First-principles data

Tl4SI2(001) surface (space group Pbam); r2SCAN+rVV10; surface energy per unit area 0.22 J/m2
In4Se5S(110) surface (space group C2/m); r2SCAN+rVV10; surface energy per unit area 0.31 J/m2
Y4TeS2(01-18) surface (space group R-3m); r2SCAN+rVV10; surface energy per unit area 0.79 J/m2
Cr2Pd6Ni (space group Fmmm), (010) surface, 11.1 Å film; r2SCAN (remark: not the ground state; doubtful); surface energy per unit area 1.43 J/m2
MgSe2(001) surface (space group Pnnm), terminated by a half-occupied layer of MgSe2, with MgSe2 beneath; r2SCAN; surface energy per unit area 0.47 J/m2
rocksalt yttrium nitride(110) surface (space group Fm-3m), terminated by a half-occupied layer of YN, with YN beneath; r2SCAN; surface energy per unit area 1.74 J/m2
TaNbO4(110) surface (space group I41md); r2SCAN; surface energy per unit area 1.07 J/m2
TiV2O7(100) surface (space group Pa-3), O-terminated, with V beneath; r2SCAN; surface energy per unit area 0.40 J/m2